Simulation summary

With r²SCAN, we obtain for Sc3NiSn2 (Pnma) an energy above the hull (EAH) of 41 meV per atom, a cohesive energy Ec of 4.54 eV atom⁻¹, a Fermi-level density of states of 0.40 per eV per atom, a band value of the electronic specific heat coefficient of 5.70 mJ/(mol K²), a mass per unit volume of 5.63 g/cm3 and a formation energy per atom including spin-orbit coupling of -0.661 eV atom⁻¹.
With r²SCAN, we obtain for the niobium indium carbide Nb4InC3 (P6_3/mmc, hexagonal) an energy above the hull (EAH) of 0.0 meV per atom, a cohesive energy Ec of 7.00 eV atom⁻¹, a Fermi-level density of states of 0.28 per eV per atom, a band value of the electronic specific heat coefficient of 5.20 mJ/(mol K²) and a mass per unit volume of 8.02 g/cm3.
Calculations on the Ni-Zn-Ga compound Ni4ZnGa (C2/m, monoclinic) with r²SCAN yield an energy above the hull (EAH) of 86 meV per atom, a cohesive energy Ec of 4.00 eV atom⁻¹, a Fermi-level density of states of 0.65 per eV per atom, a band value of the electronic specific heat coefficient of 9.18 mJ/(mol K²) and a mass per unit volume of 9.08 g/cm3.
With r²SCAN, we obtain for the Mg-Ag-Ga compound MgAg6Ga (P-1, triclinic) an energy above the hull (EAH) of 75 meV per atom, a cohesive energy Ec of 2.72 eV atom⁻¹, a Fermi-level density of states of 0.33 per eV per atom, a band value of the electronic specific heat coefficient of 6.16 mJ/(mol K²) and a mass per unit volume of 8.54 g/cm3.
With r2SCAN+rVV10, we obtain for the thallium manganese indium selenide Tl2Mn2InSe6 (C2/m, monoclinic) an energy above the hull (EAH) of 45 meV per atom, a cohesive energy Ec of 3.40 eV atom⁻¹, a Fermi-level density of states of 0.32 per eV per atom, a band value of the electronic specific heat coefficient of 8.4 mJ/(mol K²), a mass per unit volume of 6.60 g/cm3 and a formation energy per atom including spin-orbit coupling of -0.606 eV atom⁻¹.
Calculations on the Mg-Zn-Al compound MgZn3Al (P2_1/m, monoclinic) with r²SCAN yield an energy above the hull (EAH) of 68 meV per atom, a cohesive energy Ec of 1.98 eV atom⁻¹, a Fermi-level density of states of 0.26 per eV per atom, a band value of the electronic specific heat coefficient of 3.00 mJ/(mol K²) and a mass per unit volume of 5.05 g/cm3.
Calculations on Sc2MgPd (P4/mmm) with r²SCAN yield an energy above the hull (EAH) of 82 meV per atom, a cohesive energy Ec of 3.89 eV atom⁻¹, a Fermi-level density of states of 0.73 per eV per atom, a band value of the electronic specific heat coefficient of 6.92 mJ/(mol K²) and a mass per unit volume of 4.63 g/cm3.
With r²SCAN, we obtain for the barium nickel iridium phosphide BaNiIrP2 (I-4m2, tetragonal) an energy above the hull (EAH) of 51 meV per atom, a cohesive energy Ec of 5.01 eV atom⁻¹, a Fermi-level density of states of 0.67 per eV per atom, a band value of the electronic specific heat coefficient of 7.90 mJ/(mol K²), a mass per unit volume of 7.74 g/cm3 and a formation energy per atom including spin-orbit coupling of -0.893 eV atom⁻¹.
Calculations on Ca2NiAl4Si2 (I4/mmm) with r²SCAN yield an energy above the hull (EAH) of 0.0 meV per atom, a cohesive energy Ec of 4.14 eV atom⁻¹, a Fermi-level density of states of 0.32 per eV per atom, a band value of the electronic specific heat coefficient of 6.84 mJ/(mol K²) and a mass per unit volume of 3.00 g/cm3.
Calculations on Sc2BC2 (I4/mmm, tetragonal) with r²SCAN yield an energy above the hull (EAH) of 0.0 meV per atom, a cohesive energy Ec of 6.60 eV atom⁻¹, a Fermi-level density of states of 0.35 per eV per atom, a band value of the electronic specific heat coefficient of 4.10 mJ/(mol K²) and a mass per unit volume of 3.50 g/cm3.
With r²SCAN, we obtain for the Y-Pd-Zn compound YPd2Zn5 (Immm, orthorhombic) an energy above the hull (EAH) of 93 meV per atom, a cohesive energy Ec of 2.91 eV atom⁻¹, a Fermi-level density of states of 0.37 per eV per atom, a band value of the electronic specific heat coefficient of 7.04 mJ/(mol K²) and a mass per unit volume of 7.71 g/cm3.
With r²SCAN, we obtain for the Cr-Ni-Rh compound CrNi5Rh2 (I4/mmm, tetragonal) an energy above the hull (EAH) of 106 meV per atom, a cohesive energy Ec of 4.66 eV atom⁻¹, a Fermi-level density of states of 1.05 per eV per atom, a band value of the electronic specific heat coefficient of 19.68 mJ/(mol K²) and a mass per unit volume of 9.75 g/cm3.
With r²SCAN, we obtain for the Sc-Ir-Ag compound Sc4Ir2Ag (R-3m, rhombohedral) an energy above the hull (EAH) of 7 meV per atom, a cohesive energy Ec of 5.52 eV atom⁻¹, a Fermi-level density of states of 0.59 per eV per atom, a band value of the electronic specific heat coefficient of 9.73 mJ/(mol K²), a mass per unit volume of 8.24 g/cm3 and a formation energy per atom including spin-orbit coupling of -0.767 eV atom⁻¹.
Calculations on the hafnium nickel germanide Hf4NiGe4 (C2/m, monoclinic) with r²SCAN yield an energy above the hull (EAH) of 43 meV per atom, a cohesive energy Ec of 5.75 eV atom⁻¹, a Fermi-level density of states of 0.48 per eV per atom, a band value of the electronic specific heat coefficient of 10.26 mJ/(mol K²), a mass per unit volume of 11.44 g/cm3 and a formation energy per atom including spin-orbit coupling of -0.686 eV atom⁻¹.
Calculations on the barium magnesium indium germanide Ba2Mg4InGe3 (P-4m2, tetragonal) with r²SCAN yield an energy above the hull (EAH) of 41 meV per atom, a cohesive energy Ec of 3.00 eV atom⁻¹, a Fermi-level density of states of 0.29 per eV per atom, a band value of the electronic specific heat coefficient of 6.9 mJ/(mol K²) and a mass per unit volume of 4.55 g/cm3.
With r2SCAN+rVV10, we obtain for the Mg-In-Bi compound MgIn2Bi (P4/mmm, tetragonal) an energy above the hull (EAH) of 92 meV per atom, a cohesive energy Ec of 2.46 eV atom⁻¹, a Fermi-level density of states of 0.36 per eV per atom, a band value of the electronic specific heat coefficient of 3.36 mJ/(mol K²), a mass per unit volume of 7.34 g/cm3 and a formation energy per atom including spin-orbit coupling of -0.038 eV atom⁻¹.
With r2SCAN+rVV10, we obtain for the tantalum telluride TaTe3 (P2_1/m, monoclinic) an energy above the hull (EAH) of 20 meV per atom, a cohesive energy Ec of 4.29 eV atom⁻¹, a Fermi-level density of states of 0.19 per eV per atom, a band value of the electronic specific heat coefficient of 1.76 mJ/(mol K²), a mass per unit volume of 8.49 g/cm3 and a formation energy per atom including spin-orbit coupling of -0.317 eV atom⁻¹.
Calculations on the Cu-Ga-Sn compound CuGaSn (R-3m, rhombohedral) with r²SCAN yield an energy above the hull (EAH) of 88 meV per atom, a cohesive energy Ec of 3.32 eV atom⁻¹, a Fermi-level density of states of 0.33 per eV per atom, a band value of the electronic specific heat coefficient of 2.34 mJ/(mol K²), a mass per unit volume of 7.36 g/cm3 and a formation energy per atom including spin-orbit coupling of 0.012 eV atom⁻¹.
With r²SCAN, we obtain for the gadolinium ruthenium germanide Gd3Ru2Ge3 (Cmcm, orthorhombic) an energy above the hull (EAH) of 14 meV per atom, a cohesive energy Ec of 5.31 eV atom⁻¹, a Fermi-level density of states of 0.44 per eV per atom, a band value of the electronic specific heat coefficient of 8.24 mJ/(mol K²) and a mass per unit volume of 9.02 g/cm3.
With r²SCAN, we obtain for the Ta-Nb-W compound TaNb4W3 (Pmna, orthorhombic) an energy above the hull (EAH) of 28 meV per atom, a cohesive energy Ec of 7.23 eV atom⁻¹, a Fermi-level density of states of 0.91 per eV per atom, a band value of the electronic specific heat coefficient of 17.20 mJ/(mol K²), a mass per unit volume of 13.44 g/cm3 and a formation energy per atom including spin-orbit coupling of -0.025 eV atom⁻¹.
With r²SCAN, we obtain for the palladium copper arsenide Pd4Cu5As (C2/m, monoclinic) an energy above the hull (EAH) of 51 meV per atom, a cohesive energy Ec of 4.02 eV atom⁻¹, a Fermi-level density of states of 0.33 per eV per atom, a band value of the electronic specific heat coefficient of 7.9 mJ/(mol K²) and a mass per unit volume of 10.2 g/cm3.
With r²SCAN, we obtain for the Sr-In-Al compound Sr2In2Al (C2/m, monoclinic) an energy above the hull (EAH) of 9 meV per atom, a cohesive energy Ec of 2.89 eV atom⁻¹, a Fermi-level density of states of 0.42 per eV per atom, a band value of the electronic specific heat coefficient of 4.95 mJ/(mol K²) and a mass per unit volume of 4.65 g/cm3.
Calculations on the strontium gold tin silicide Sr2Au4SnSi3 (P-4m2, tetragonal) with r²SCAN yield an energy above the hull (EAH) of 44 meV per atom, a cohesive energy Ec of 3.96 eV atom⁻¹, a Fermi-level density of states of 0.34 per eV per atom, a band value of the electronic specific heat coefficient of 8.0 mJ/(mol K²), a mass per unit volume of 9.13 g/cm3 and a formation energy per atom including spin-orbit coupling of -0.526 eV atom⁻¹.
Calculations on La3Ir2CuIn3 (P-62m) with r²SCAN yield an energy above the hull (EAH) of 0.0 meV per atom, a cohesive energy Ec of 4.81 eV atom⁻¹, a Fermi-level density of states of 0.64 per eV per atom, a band value of the electronic specific heat coefficient of 13.59 mJ/(mol K²), a mass per unit volume of 9.65 g/cm3 and a formation energy per atom including spin-orbit coupling of -0.676 eV atom⁻¹.